Simulation summary

r2SCAN+U+rVV10 predicts that K2Mn3Cl8 (space group R-3m) has a ΔE_hull of 29 meV atom⁻¹ and a density of 2.52 g/cm^3.
r2SCAN+SOC gives delta-TaON an intrinsic σ/τ along the a axis at 900 K of 4.7e-05 ×10¹⁸ per Ω m s and an undoped electrical conductivity over relaxation time along the c axis at 900 K of 1.1e-05 ×10¹⁸ per Ω m s.